Computed values

We ran DFT-r2SCAN on SmCoSi (space group P4/nmm, No. 129) and found that its shear modulus is 48 GPa and its tensile modulus is 120 GPa.